At the r²SCAN+rVV10 level, Ba3Al2P4 (space group Pnma) (at 600 K) shows a lattice thermal conductivity (a) of 0.85 W/(m K), a lattice thermal conductivity (b) of 1.2 W/(m K) and a lattice thermal conductivity (c) of 0.96 W/(m K).

According to r²SCAN, orthorhombic GaZnON (space group Pca2$_{1}$) (at 300 kelvin) has a lattice thermal conductivity (a) of 43 W/(m K), a lattice thermal conductivity (b) of 35 W/(m K) and a lattice thermal conductivity (c) of 47 W/(m K).

According to r²SCAN+U, ahlfeldite (NiSeO$_{3}$·2H$_{2}$O) (at 300 kelvin) has a lattice thermal conductivity of 3.0 W/(m K), an isotopically pure lattice thermal conductivity of 3.1 W/(m K), a lattice thermal conductivity in 100 nm grains of 2.4 W/(m K), a lattice thermal diffusivity of 1.2 mm²/s and an isochoric heat capacity of 2.52 MJ/(m³ K).

According to r²SCAN, trigonal lanthanum copper zinc phosphide (LaCuZnP$_{2}$) (space group P3m1) (at 600 kelvin) has a lattice thermal conductivity of 2.3 W/(m K), an isotopically pure lattice thermal conductivity of 2.3 W/(m K), a lattice thermal conductivity in 100 nm grains of 1.9 W/(m K), a lattice thermal diffusivity of 1.1 mm²/s, an isochoric heat capacity of 2.10 MJ/(m³ K) and a heat capacity weighted anharmonic linewidth percent of frequency of 4.4.